Calculations on a Va_{Pt}^0 center in F6PtZn in R-3 (Pt-rich) with DFT (r2SCAN) yield a unrelaxed formation energy of 11.76 eV and a change of net moment of 4 μB.
With DFT (r2SCAN), we obtain for a neutral O vacancy in wollastonite (CaSiO3) in P-1 (site 2i at 0.23 0.13 0.52, O-rich) a unrelaxed formation energy of 6.20 eV and a change of net moment of 0.0 μB.
Calculations on a Va_{Si}^0 center in Cu4Nb5Si4 in I4/m (Si-rich) with DFT (r2SCAN) yield a unrelaxed formation energy of 3.82 eV and a change of net moment of 0.0 μB.
With DFT (r2SCAN), we obtain for a Va_{Ir}^0 center in Co5Ir3 in C2/c (site 4e at 0 0.54 0.25, Ir-rich) a unrelaxed formation energy of 2.00 eV and a change of net moment of 1.4 μB.
With r2SCAN+rVV10, we obtain for a Va_{Pb}^0 center in PbTe2 in Pa-3 (Pb-rich) a unrelaxed formation energy of 0.93 eV and a change of net moment of 0.0 μB.
With DFT (r2SCAN), we obtain for a Va_{O}^0 center in GeO5Sr3 in I4cm (site 8c at 0.14 0.64 0.89, O-rich) a unrelaxed formation energy of 4.88 eV and a change of net moment of 0.0 μB.
With DFT (r2SCAN), we obtain for a Va_{Cu}^0 center in Cu3Mo2O9 in Pnma (site 4a at 0 0 0, Cu-rich) a unrelaxed formation energy of 3.99 eV and a change of net moment of 1 μB.
With DFT (r2SCAN), we obtain for a Va_{Se}^0 center in α-CuInSe2 (Se-rich) a unrelaxed formation energy of 3.48 eV and a change of net moment of 0.0 μB.